First-principles data

Q: What does r²SCAN give for RbV₂O₅ [Pmmn, No. 59]?
A: The cell volume is 248.1 Å³, the number of atoms in the cell is 16 and the volume per atom is 15.50 Å³.

Q: What does r²SCAN give for Sc₂S₃ [Pbcn, No. 60]?
A: The cell volume (Z = 4) is 411.0 Å³.

Task: estimate the GGA-PBE result for InBi [F-43m].
Answer: cell volume (8 atoms) 322.1 Å³

Q: What does LDA give for WO₃ [R3c, No. 161]?
A: The cell volume (hexagonal axes) is 316.8 Å³, the number of formula units Z is 6 and the volume per atom is 13.20 Å³.

Task: estimate the rVV10 result for C₉H₈ClNO₃ [P1̄, No. 2].
Answer: cell volume 458.8 Å³ and number of atoms in the cell 44

Q: What does GGA-PBE give for LuAuO₂ [P6₃/mmc, No. 194]?
A: The cell volume is 128.6 Å³, the number of formula units Z is 2 and the volume per atom is 16.07 Å³.

Task: estimate the RPBE result for Pt3Ni3P2 [P-4m2].
Answer: cell volume (Z = 1) 107.8 Å³ and volume per atom 13.47 Å³

Task: estimate the r²SCAN result for KLaTe₂ [R3̄m, No. 166].
Answer: cell volume (hexagonal axes, Z = 3) 471.2 Å³

Q: What does PBE+D3(BJ) give for c-BN?
A: The cell volume (Z = 4) is 47.47 Å³.

Task: estimate the r²SCAN result for GaAl₂ [P3̄m1, No. 164].
Answer: cell volume (Z = 1) 49.06 Å³

Q: What does r²SCAN give for FeRh₂Ga₃ [P4/mmm, No. 123]?
A: The cell volume (Z = 1) is 77.15 Å³.

Q: What does GGA-PBEsol give for Ca₂AuO₂I [R3̄m, No. 166]?
A: The cell volume (hexagonal axes, 18 atoms) is 376.6 Å³.

Q: What does MS2 give for Y4BiAsO4 [C2/m]?
A: The cell volume is 379.3 Å³, the number of atoms in the cell is 20 and the volume per atom is 18.97 Å³.

Task: estimate the GGA-PBE result for Hf3TiO8 [P-4m2].
Answer: cell volume 132.5 Å³ and number of formula units Z 1

Task: estimate the WC result for NaPbCoH6 [F-43m].
Answer: cell volume 369.7 Å³ and number of formula units Z 4

Task: estimate the BEEF-vdW result for LiCdPSe4 [I-4].
Answer: cell volume 396.0 Å³, number of formula units Z 2 and volume per atom 28.29 Å³

Q: What does GGA-PBEsol give for SnPt3O8 [C2/m]?
A: The cell volume (Z = 2) is 264.9 Å³.

Q: What does GGA-PBEsol give for KAsO₃ [Immm, No. 71]?
A: The cell volume is 370.9 Å³, the number of atoms in the cell is 20 and the volume per atom is 18.54 Å³.

Task: estimate the r²SCAN result for Hf₅MoZn₄ [P4/mmm, No. 123].
Answer: cell volume (10 atoms) 179.0 Å³

Q: What does GGA-PBE give for PtCuSn₂ [Pnnm, No. 58]?
A: The cell volume (8 atoms) is 160.3 Å³.

Q: What does PW91 give for RuCuAl₄ [P4/nmm, No. 129]?
A: The cell volume (Z = 2) is 199.5 Å³.

Q: What does rev-vdW-DF2 give for WMoP2I2 [P-6m2]?
A: The cell volume is 122.0 Å³ and the number of formula units Z is 1.

Q: What does r²SCAN give for CaF2-type NiSi₂?
A: The cell volume (Z = 4) is 155.7 Å³.

Q: What does GGA-PBEsol give for BaHg2Sn2 [I4/mmm]?
A: The cell volume (10 atoms) is 290.2 Å³.